DFT (r2SCAN) predicts that HgCdZn2Ti9N8 in P3m1 has a magnetic moment per formula unit of 0.00 μB.